At the MS-PBEl level, tetragonal CaF2 (calcium difluoride) (space group P42/mnm, no. 136) shows an energy relative to the fluorite structure of 40.21 meV/atom.